DFT results

compound & symmetry & method & result \\
\hline
Pd$_2$TeO$_6$ & P4$_2$/mnm & r2SCAN & plasmonic quality factor −ε$_1$/ε$_2$ at 633 nm 0.31; fraction of incident sunlight absorbed by an opaque specimen 55 %; VLT (10 nm film) 64 %; hyperbolic bandwidth 0.00 eV; average interband ε₂ between 800 and 2500 nm 28 \\
SrCaZnGe & F-43m & r2SCAN & plasmonic quality factor −ε$_1$/ε$_2$ at 633 nm 0.40; fraction of incident sunlight absorbed by an opaque specimen 38 %; VLT (10 nm film) 31 %; average interband ε₂ between 800 and 2500 nm 52 \\
InYSr & I4/mmm & r2SCAN & plasmonic quality factor −ε$_1$/ε$_2$ at 633 nm 0.20; fraction of incident sunlight absorbed by an opaque specimen 48 %; VLT (10 nm film) 32 %; hyperbolic bandwidth 0.00 eV; average interband ε₂ between 800 and 2500 nm 23 \\
In$_2$Ca$_4$O & I4$_1$/amd & r2SCAN & plasmonic quality factor −ε$_1$/ε$_2$ at 633 nm 0.01; fraction of incident sunlight absorbed by an opaque specimen 50 %; VLT (10 nm film) 30 %; hyperbolic bandwidth 0.00 eV; average interband ε₂ between 800 and 2500 nm 17 \\
Rh$_{12}$Zr$_2$Si$_7$ & P-3 & r2SCAN & plasmonic quality factor −ε$_1$/ε$_2$ at 633 nm 0.00; fraction of incident sunlight absorbed by an opaque specimen 41 %; VLT (10 nm film) 20 %; hyperbolic bandwidth 0.00 eV; average interband ε₂ between 800 and 2500 nm 50 \\